Simulation summary

compound; symmetry; method; remark; result
rhombohedral As2Te2S; #166; r²SCAN+rVV10; -; "CV at 50 K 56.0 J/(mol K); CV at 100 K 95.0 J/(mol K); CV at 200 K 115.5 J/(mol K); CV at 298 K 120.5 J/(mol K); CV at 600 K 123.5 J/(mol K); CV at 1000 K 124.5 J/(mol K)"
tetragonal LaPt2CuGa; #119; r2SCAN; -; "energy above the convex hull 63 meV/atom; cohesive energy of the solid 5.25 eV per atom; density of states at the Fermi level 0.44 per eV per atom; bare Sommerfeld coefficient 5.20 mJ/(mol K²); volumetric mass density 11.48 g/cc; formation energy per atom including spin-orbit coupling -0.824 eV per atom"
cubic Y6Al2C; #225; PBEsol; -; "softest optical mode frequency at q = 0 (negative if unstable) 46.02 cm-1; average linear CTE at 300 K 9.290 10⁻⁶/K; Grüneisen γ(300 K) 1.094; heat capacity at constant pressure (300 K) 214.20 J/(mol K); entropy (298.15 K) 309.42 J/(mol K)"
SrCa2Zn2Si2; R-3m; r²SCAN+rVV10; -; "energy above the convex hull 61 meV/atom; cohesive energy of the solid 3.21 eV per atom; density of states at the Fermi level 0.29 per eV per atom; bare Sommerfeld coefficient 4.76 mJ/(mol K²); volumetric mass density 3.23 g/cc"
ScAg2Al; Fm-3m; r2SCAN; -; "energy above the convex hull 0.0 meV/atom; cohesive energy of the solid 3.67 eV per atom; density of states at the Fermi level 0.37 per eV per atom; bare Sommerfeld coefficient 3.52 mJ/(mol K²); volumetric mass density 6.77 g/cc"
tetragonal Fe5Pt; #123; r2SCAN; -; "energy above the convex hull 33 meV/atom; cohesive energy of the solid 4.96 eV per atom; density of states at the Fermi level 0.54 per eV per atom; bare Sommerfeld coefficient 7.56 mJ/(mol K²); volumetric mass density 10.51 g/cc; formation energy per atom including spin-orbit coupling -0.122 eV per atom"
rhombohedral SrNi2Al; #166; PBEsol+DMFT; -; electronic specific heat coefficient 6.656 mJ/(mol K²)
cubic Au2AgSn; #225; r2SCAN; -; "energy above the convex hull 78 meV/atom; cohesive energy of the solid 3.27 eV per atom; density of states at the Fermi level 0.22 per eV per atom; bare Sommerfeld coefficient 2.04 mJ/(mol K²); volumetric mass density 13.36 g/cc; formation energy per atom including spin-orbit coupling -0.012 eV per atom"
orthorhombic La4GaC; #36; r2SCAN; -; "energy above the convex hull 70 meV/atom; cohesive energy of the solid 4.65 eV per atom; density of states at the Fermi level 0.67 per eV per atom; bare Sommerfeld coefficient 9.54 mJ/(mol K²); volumetric mass density 6.18 g/cc"
amorphous As13Sb10Te53Se24; -; r²SCAN+rVV10; a learned potential made the glass; "vibrational entropy at 300 K 5.81 k_B per atom; zero-point vibrational energy (ZPVE) 19.3 meV/atom"
orthorhombic SrMg2O3; #71; PET-MAD, harmonic, at constant volume, on a structure that the potential relaxed and DFT didn't; -; MLIP harmonic CV(298 K) 117.0 J/(mol K)
Ba3Au2Ga4; C2/m; r2SCAN; -; "energy above the convex hull 52 meV/atom; cohesive energy of the solid 3.33 eV per atom; density of states at the Fermi level 0.54 per eV per atom; bare Sommerfeld coefficient 11.34 mJ/(mol K²); volumetric mass density 6.98 g/cc; formation energy per atom including spin-orbit coupling -0.640 eV per atom"